Calculated properties

formula & space group & case & method & isomer shift against CaSnO3 or SnO2 (Sn) [mm/s] & quadrupole splitting (Sn) [mm/s] & field gradient Vzz (Sn) [×10²¹ V/m²] & field gradient's asymmetry (Sn) \\
\hline
C2H12Cl6N6Sn & C2/c & 119Sn Mössbauer spectrum & r2SCAN+rVV10 & 0.65 & -0.04 & 0.42 & 0.64 \\